When Hf3Mn2Ni [P4/mmm] is calculated with r2SCAN, the elastic shear modulus is 72.1 GPa, the E is 189 GPa, the Poisson ratio (ν) is 0.31, the theoretical density is 12.5 g/cm^3, the bulk modulus −V(∂P/∂V) is 168 GPa and the universal elastic anisotropy (A$_{U}$) is 0.64.